hybrid DFT (HSE06) run on RaPo (Fm-3m), temperature: 300 finished: lattice thermal conductivity along c at 300 K by the Boltzmann equation in HSE06 = 4.36 W/(m K)